[r2SCAN] Pd2RuLa6 [P2_1/c]: electrons per atom (filled shells, Pd 4d) = 9.2, band centre from the Fermi level (filled shells, Pd 4d) = -3.46 eV
[r2SCAN] Rb3TeF7 [P4/mbm]: electrons per atom (filled shells, F 2p) = 5.7, band centre from the valence band top (filled shells, F 2p) = -3.45 eV
[r2SCAN+rVV10] Tl4Y3BiS8 [R-3m]: electrons per atom (filled shells, Bi 6p) = 2.1, electrons per atom (filled shells, S 3p) = 4.7, band centre from the valence band top (filled shells, S 3p) = -2.55 eV
[r2SCAN] Ga8Au3Sr3 [C2/m]: electrons per atom (filled shells, Au 5d) = 9.6, band centre from the Fermi level (filled shells, Au 5d) = -5.06 eV, electrons per atom (filled shells, Ga 4s) = 1.3, band centre from the Fermi level (filled shells, Ga 4s) = -6.20 eV, electrons per atom (filled shells, Ga 4p) = 2.3, band centre from the Fermi level (filled shells, Ga 4p) = -3.11 eV
[r2SCAN+U] CoRbSbF6 [P3]: electrons per atom (filled shells, Rb 4p) = 6.0, band centre from the valence band top (filled shells, Rb 4p) = -8.62 eV, electrons per atom (filled shells, Co 3d) = 7.1, band centre from the valence band top (filled shells, Co 3d) = -2.38 eV, electrons per atom (filled shells, Sb 5s) = 1.7, band centre from the valence band top (filled shells, Sb 5s) = -5.90 eV
[r2SCAN+rVV10] YCsI4 [C2/c]: electrons per atom (filled shells, Cs 5p) = 6.0, band centre from the valence band top (filled shells, Cs 5p) = -7.39 eV, electrons per atom (filled shells, Y 4d) = 1.8, electrons per atom (filled shells, I 5p) = 5.4, band centre from the valence band top (filled shells, I 5p) = -1.18 eV
[r2SCAN] Sc4C2PS [P-6m2]: electrons per atom (filled shells, Sc 3d) = 1.7, electrons per atom (filled shells, C 2p) = 3.5, band centre from the Fermi level (filled shells, C 2p) = -1.27 eV, electrons per atom (filled shells, P 3p) = 3.8, band centre from the Fermi level (filled shells, P 3p) = -2.23 eV, electrons per atom (filled shells, S 3p) = 4.8
[r2SCAN+rVV10] C28H32CdO9 [C2]: electrons per atom (filled shells, O 2p) = 4.7, band centre from the valence band top (filled shells, O 2p) = -4.77 eV
[r2SCAN] ordered ScCu2Ga1.5Al0.5 [P-4m2]: electrons per atom (filled shells, Ga 4p) = 2.7, band centre from the Fermi level (filled shells, Ga 4p) = -2.94 eV, electrons per atom (filled shells, Al 3p) = 2.5, band centre from the Fermi level (filled shells, Al 3p) = -3.55 eV
[r2SCAN+rVV10] Ba2RuZnN [P4/mmm]: electrons per atom (filled shells, N 2p) = 4.2, band centre from the Fermi level (filled shells, N 2p) = -3.94 eV
[r2SCAN] La5As2O10Cl [C2/m]: electrons per atom (filled shells, As 4p) = 1.8, band centre from the valence band top (filled shells, As 4p) = -3.67 eV, electrons per atom (filled shells, O 2p) = 4.8, band centre from the valence band top (filled shells, O 2p) = -2.23 eV, electrons per atom (filled shells, Cl 3p) = 5.5, band centre from the valence band top (filled shells, Cl 3p) = -2.22 eV
[r2SCAN] caesium gadolinium sulfate (CsGd(SO4)2) [R32]: electrons per atom (filled shells, S 3p) = 1.2, band centre from the valence band top (filled shells, S 3p) = -5.95 eV, electrons per atom (filled shells, O 2p) = 4.9, band centre from the valence band top (filled shells, O 2p) = -2.60 eV
[r2SCAN] MoAm2N4 [Fddd]: electrons per atom (filled shells, N 2p) = 3.9, band centre from the Fermi level (filled shells, N 2p) = -3.33 eV
[r2SCAN] GaAu2Cu2 [C2/c]: electrons per atom (filled shells, Cu 3d) = 9.8, band centre from the Fermi level (filled shells, Cu 3d) = -2.90 eV, electrons per atom (filled shells, Au 5d) = 9.7, band centre from the Fermi level (filled shells, Au 5d) = -5.15 eV, electrons per atom (filled shells, Ga 4s) = 1.4, band centre from the Fermi level (filled shells, Ga 4s) = -7.06 eV
[r2SCAN] Al3Sr8 [P-1]: electrons per atom (filled shells, Al 3p) = 3.7, band centre from the Fermi level (filled shells, Al 3p) = -0.90 eV
[r2SCAN] In3Zr12Hf [P4/mmm]: electrons per atom (filled shells, In 5p) = 2.5, band centre from the Fermi level (filled shells, In 5p) = -2.33 eV
[r2SCAN] molybdic oxide (MoO3) [R3c]: electrons per atom (filled shells, Mo 4d) = 3.3, band centre from the valence band top (filled shells, Mo 4d) = -4.05 eV, electrons per atom (filled shells, O 2p) = 4.7, band centre from the valence band top (filled shells, O 2p) = -2.35 eV
[r2SCAN+U] MgTiSnP3O12 [R3c]: electrons per atom (filled shells, Ti 3d) = 2.1, band centre from the valence band top (filled shells, Ti 3d) = -3.48 eV, electrons per atom (filled shells, Sn 5s) = 0.6, band centre from the valence band top (filled shells, Sn 5s) = -11.12 eV, electrons per atom (filled shells, Sn 5p) = 0.9, band centre from the valence band top (filled shells, Sn 5p) = -8.47 eV
[r2SCAN] Re3K2C2N2Se5 [P2_1/c]: electrons per atom (filled shells, N 2p) = 3.6, band centre from the valence band top (filled shells, N 2p) = -4.49 eV, electrons per atom (filled shells, Se 4p) = 4.4, band centre from the valence band top (filled shells, Se 4p) = -3.22 eV
[r2SCAN] Ga5CoZr [P4/mmm]: electrons per atom (filled shells, Zr 4d) = 3.3, band centre from the Fermi level (filled shells, Zr 4d) = -3.06 eV, electrons per atom (filled shells, Co 3d) = 8.0, band centre from the Fermi level (filled shells, Co 3d) = -2.08 eV, electrons per atom (filled shells, Ga 4s) = 1.0, band centre from the Fermi level (filled shells, Ga 4s) = -7.18 eV
[r2SCAN+U] UYSr2O6 [P2_1/c]: electrons per atom (filled shells, Y 4d) = 1.2, band centre from the valence band top (filled shells, Y 4d) = -3.43 eV, electrons per atom (filled shells, U 6d) = 1.7, band centre from the valence band top (filled shells, U 6d) = -3.91 eV, electrons per atom (filled shells, U 5f) = 2.6, band centre from the valence band top (filled shells, U 5f) = -1.59 eV
[r2SCAN+rVV10] In7Te10 [R32]: electrons per atom (filled shells, In 5s) = 1.1, band centre from the valence band top (filled shells, In 5s) = -5.86 eV, electrons per atom (filled shells, In 5p) = 1.7, electrons per atom (filled shells, Te 5s) = 1.7, band centre from the valence band top (filled shells, Te 5s) = -10.74 eV, electrons per atom (filled shells, Te 5p) = 4.3
[r2SCAN] In2Sr [Imma]: electrons per atom (filled shells, In 5s) = 1.2, band centre from the Fermi level (filled shells, In 5s) = -5.99 eV, electrons per atom (filled shells, In 5p) = 2.5, band centre from the Fermi level (filled shells, In 5p) = -2.58 eV
[r2SCAN] Pt5CdSb [P4/mmm]: electrons per atom (filled shells, Sb 5p) = 3.2, band centre from the Fermi level (filled shells, Sb 5p) = -4.68 eV